First-principles data

PBEsol predicts that NbW₂B₆ in R3̄m, #166 (remark: doubtful: the cell and its end members may not have kept one structure) has a ΔE_mix vs. P6/mmm NbB₂ and P6/mmm WB₂ of -19.02 meV/atom.